{"compound": "cubic Sc2O3", "space_group": "Ia-3", "system": "N on O's site next to Zr on Sc's site", "method": "HSE06", "remark": "N_O–Zr_Sc(+5) has rearranged away from the named sites; N_O–Zr_Sc(+5) may not be converged", "metastable (4+/5+) charge transition level above the VBM [eV]": 1.30, "metastable (4+/5+) charge transition level below the CBM [eV]": 4.40}
{"compound": "AsBi3Pd4Sr2", "space_group": "P-4m2", "method": "r2SCAN", "absorption cross section per unit volume of a small sphere in water from 400 to 700 nm [μm²/μm³]": 29, "absorption cross section per unit volume of a small sphere in water from 700 to 1350 nm [μm²/μm³]": 5.9}
{"compound": "HfTiCoSi2", "space_group": "I-4m2", "method": "PBEsol", "minimum optical phonon frequency ω_min at the Γ point (imaginary modes negative) [cm^-1]": -66.82}
{"compound": "InWO4", "space_group": "P21/c", "method": "r2SCAN+U", "average phonon frequency of the In atoms [cm^-1]": 170, "average phonon frequency of the W atoms [cm^-1]": 182, "average phonon frequency of the O atoms [cm^-1]": 442}
{"compound": "K2Pa2Te6U", "space_group": "C2/m", "method": "r2SCAN+rVV10", "volume magnetization μ_0M [T]": 0.17, "spin polarisation P(E_F) [%]": 100}
{"compound": "Ba2NdSbO6", "space_group": "R-3", "system": "Sb vacancy", "method": "DD-RSH-CAM", "remark": "further charges may be stable; 4f levels left out", "(1+/3+) charge transition level above the VBM [eV]": 2.75, "(1+/3+) charge transition level below the CBM [eV]": 4.39, "(1−/1+) charge transition level above the VBM [eV]": 2.92, "(1−/1+) charge transition level below the CBM [eV]": 4.22}
{"compound": "Br6NpPd", "space_group": "C2/m", "method": "r2SCAN+rVV10", "mean atoms-in-molecules (AIM) charge on Pd [e]": 0.51, "mean atoms-in-molecules (AIM) charge on Np [e]": 2.10, "mean atoms-in-molecules (AIM) charge on Br [e]": -0.44}
{"compound": "Zr4C3N", "space_group": "R-3m", "method": "r2SCAN", "modulus of elasticity in shear [GPa]": 181, "Young's modulus E [GPa]": 432}